compound	space group	functional	result
HfSnO<sub>4</sub>	I4<sub>1</sub>/amd	MACE-MPA-0 (machine-learned potential)	unit cell volume 321.4 Å³; number of formula units Z 4
V<sub>2</sub>Rh<sub>5</sub>Ge	Pbam	DFT (r2SCAN)	unit cell volume 217.9 Å³; number of formula units Z 2
BeInF<sub>5</sub>	P-1	r²SCAN+rVV10	volume of the conventional unit cell (14 atoms) 188.6 Å³
Fe<sub>12</sub>Ir<sub>2</sub>AlSn	P2/m	DFT-PBEsol	volume of the conventional unit cell 195.0 Å³; number of atoms in the cell 16
CuNb	Pm-3m	DFT-PBEsol	unit cell volume (2 atoms) 29.47 Å³
Ni10Si3O16	R-3m	r²SCAN+U	volume of the conventional unit cell (hexagonal axes) 817.8 Å³; number of atoms in the cell 87
NiTi2S4	Fd-3m	DFT-PBEsol	volume of the unit cell (56 atoms) 928.5 Å³
Ni2N3O3F7	P1	r²SCAN+rVV10	volume of the unit cell 171.8 Å³; number of atoms in the cell 15
In<sub>2</sub>CrAlO<sub>6</sub>	R3	DFT (r2SCAN)	cell volume (hexagonal axes, Z = 3) 317.2 Å³
BaTeO4	F-43m	DFT-PBEsol	unit cell volume (24 atoms) 501.3 Å³; volume per atom 20.89 Å³
TiRhAl<sub>5</sub>	P4/mmm	OFR2	unit-cell volume (7 atoms) 110.9 Å³; volume per atom 15.84 Å³
CuCl<sub>2</sub>	Pnnm	r²SCAN+rVV10	unit cell volume 126.1 Å³; number of formula units Z 2; volume per atom 21.01 Å³